First-principles data

## Eu6CrSi2S14 (P3), 151Eu Mössbauer spectrum
r²SCAN results
average Mössbauer isomer shift (IS) referenced to EuF3: -5.1 mm/s